Computed values

ZrN deposited on InP(110) by DFT-r2SCAN => interfacial energy γ 1.49 J m-2
CrSi deposited on Si(111), with Mo segregation by DFT-r2SCAN => interfacial energy γ 0.63 J m-2
Y deposited on AlGaSb2(110) by DFT-r2SCAN => interfacial energy γ -2.36 J m-2
Tm deposited on GaP(110) by DFT-r2SCAN => interfacial energy γ -2.66 J m-2